vdW-DF gives tetragonal TiPtAuZn (No. 119) a cell volume V of 133.3 Å³ and a number of atoms in the cell of 8.